1. monoclinic Fe₂Ir(110) surface (C2/m), 10.5 Å thick: DFT-LDA net magnetic moment μ 2.02 μB per atom
2. triclinic Cs₄Sc₄AsP₇S₂₈ (P1): HSEsol net magnetic moment μ 0.00 μB per atom